Computed values

compound, symmetry, case, functional, highest long-lived on-site d-electron moment in the paramagnetic (PM) phase [Bohr magnetons], maximum instantaneous local moment of a d shell [Bohr magnetons], quasiparticle mass enhancement 1/Z
BaGa2GeMn, #123, +1.2% biaxial strain in the (100) plane, PBEsol+DMFT, 0.429, 2.031, 1.323